Q: What does r2SCAN give for InGaPSb (P3m1, no. 156)?
A: The cell volume V is 109.6 Å³, the number of atoms in the cell is 4 and the volume per atom is 27.40 Å³.

Q: What does PET-MAD-S 1.6 (machine-learned potential) give for Li2HgSiS2Se2 (Fmm2, no. 42)?
A: The cell volume V (Z = 4) is 714.8 Å³.

Task: estimate the PBE result for YInSc5N7 (Cm).
Answer: cell volume V 342.8 Å³ and number of formula units Z 2

Q: What does r2SCAN give for CdSc2O4 (Fd-3m, no. 227)?
A: The cell volume V is 728.6 Å³ and the number of formula units Z is 8.

Q: What does r2SCAN give for BaLa2O2F4 (I4/mmm, no. 139)?
A: The cell volume V is 309.2 Å³ and the number of formula units Z is 2.

Q: What does r2SCAN+rVV10 give for Cs2FeAuBr6 (I4/mmm, no. 139)?
A: The cell volume V is 619.8 Å³ and the number of formula units Z is 2.

Task: estimate the r2SCAN result for BaCoGa2 (P2_1/m, no. 11).
Answer: cell volume V (Z = 2) 173.1 Å³

Q: What does HSE06 give for Li2AgAsI6 (R-3, no. 148)?
A: The cell volume V (hexagonal axes, 30 atoms) is 964.0 Å³.

Q: What does rMS-RPBEl give for K2SiH6 (P-3m1)?
A: The cell volume V is 130.6 Å³, the number of atoms in the cell is 9 and the volume per atom is 14.51 Å³.

Q: What does PET-MAD-S 1.6 (machine-learned potential) give for In2GaAsSb2 (C2, no. 5) (remark: doubtful: it relaxed to a cell whose proportions differ from the given one's by over 8%)?
A: The cell volume V is 297.7 Å³ and the number of formula units Z is 2.

Task: estimate the LAK result for ScRhCuMg (F-43m, no. 216).
Answer: cell volume V (16 atoms) 264.0 Å³

Q: What does PBE give for In3GaSb4 (R3m)?
A: The cell volume V (hexagonal axes) is 844.9 Å³, the number of atoms in the cell is 24 and the volume per atom is 35.20 Å³.

Q: What does r2SCAN+rVV10 give for AgBiSn2Te4 (P2/m)?
A: The cell volume V (8 atoms) is 242.1 Å³.

Task: estimate the r2SCAN result for K2W2O7 (P21/c).
Answer: cell volume V 320.5 Å³ and number of formula units Z 2

Q: What does r2SCAN+rVV10 give for Na2SnGeBr6 (R3, no. 146)?
A: The cell volume V (hexagonal axes) is 958.5 Å³ and the number of atoms in the cell is 30.

Q: What does r2SCAN give for LaReSi (P4/nmm, no. 129)?
A: The cell volume V is 133.1 Å³ and the number of atoms in the cell is 6.

Q: What does PET-OMAD-S (machine-learned potential) give for Cu4In2Sn (R-3m, no. 166) (remark: doubtful: it relaxed to a cell whose proportions differ from the given one's by over 8%)?
A: The cell volume V (hexagonal axes) is 353.0 Å³ and the number of atoms in the cell is 21.

Task: estimate the r2SCAN result for Ag2MgNpS4 (P2/m, no. 10).
Answer: cell volume V 162.6 Å³, number of atoms in the cell 8 and volume per atom 20.32 Å³

Task: estimate the r2SCAN result for anhydrous copper nitroprusside (CuFeON(CN)5).
Answer: cell volume V (28 atoms) 548.0 Å³

Q: What does LDA give for MgCd2STe2 (Imm2, no. 44)?
A: The cell volume V (Z = 2) is 346.8 Å³ and the volume per atom is 28.90 Å³.

Task: estimate the HSE06 result for copper(I) selenide (Cu2Se) (Pn-3m, no. 224).
Answer: cell volume V (6 atoms) 144.2 Å³

Q: What does r2SCAN give for HfZrBiP (P-6m2, no. 187)?
A: The cell volume V (Z = 2) is 173.0 Å³ and the volume per atom is 21.63 Å³.

Task: estimate the r2SCAN result for HfAu2 (I4/mmm, no. 139).
Answer: cell volume V 110.1 Å³ and number of atoms in the cell 6

Task: estimate the r2SCAN result for Ca2BiSbO6 (R3, no. 146).
Answer: cell volume V (hexagonal axes) 426.3 Å³ and number of formula units Z 3